Simulation summary

LaCuTeS (P21/c) was studied in r²SCAN+rVV10, where its r2SCAN phonon thermal conductivity in the a direction at 300 K from Boltzmann transport theory equals 1.75 W/m-K, its lattice thermal conductivity along the b axis at 300 K (BTE, r2SCAN) equals 2.59 W/m-K, its lattice thermal conductivity κ_L in the c direction at 300 K from the phonon BTE with the r2SCAN functional equals 1.81 W/m-K, its phonon mean free path at 50% cumulative lattice thermal conductivity at 300 K (BTE, r2SCAN) equals 30.4 nm, its κ_L (avg., isotopically pure, 300 K, r2SCAN-BTE) equals 2.06 W/m-K and its four-phonon contribution to the total scattering rate of heat-carrying phonons at 300 K (BTE, r2SCAN) equals 9.0 %.

The (001) facet of InCd₂AgSb₄ (Pc, No. 7) was studied in r2SCAN, where its surface formation energy equals 0.3 J/m^2.

Within r²SCAN + spin-orbit coupling, holes in the valence band of Ag₂GeS₃ (Cc, No. 9) (remark: The undoped crystal's own electrons and holes change the coefficient by 10 μV/K or more up to 10¹⁹ per cm³ at 900 K, and the second set's often at heavier doping and lower temperature too. Those values, of which some even have their sign reversed, hang on the gap, and on giving electrons and holes the same relaxation time. r2SCAN usually makes a gap too narrow. HSE06 gives these bands a gap of 1.54 eV) is found to have a Seebeck coefficient at 600 K and a carrier concentration of 1e+18 cm⁻³ of 731 μV/K, a Seebeck coefficient at 600 K and a carrier concentration of 1e+19 cm⁻³ of 536 μV/K, a Seebeck coefficient at 600 K and a carrier concentration of 1e+20 cm⁻³ of 339 μV/K and a Seebeck coefficient at 600 K and a carrier concentration of 1e+21 cm⁻³ of 150 μV/K.

The hydrogen interstitial in fluorite-type barium fluoride (at the allowed chemical potentials that minimize its formation energy) was studied in r²SCAN with HSE06 band edges, where its midgap formation energy equals 1.34 eV.

AlZn₃Ba₄ (Pmm2, No. 25) (+0.75% shear deformation between [100] and [001]) was studied in WC, where its electronic density of states near the Fermi level (within about 0.2 eV) equals 0.698 states/eV per atom.

Within r²SCAN+rVV10, BiSr₂Br (R3̄m, No. 166) is found to have a formation energy of -1.6 eV per atom.

FeTeO₃F (P2₁/c, No. 14) was studied in r²SCAN+U, where its avg. spin mag. moment per Fe (own + induced) equals 5 Bohr magnetons.

PaMg₂Cs₃S₆ (C2/m, No. 12) was studied in r²SCAN+rVV10, where its ΔE_hull equals 19 meV/atom, its cohesive energy per atom equals 4.29 eV per atom, its calculated density equals 4.52 g/cm3 and its E_form (SOC) equals -1.694 eV per atom.